Calculated properties

r²SCAN predicts that Ti in Ru at 650 K has a Gibbs free energy of grain boundary segregation of -0.293 eV, a segregation energy at the most favourable site of -0.357 eV and a solute relaxation volume of 1.793 Å3.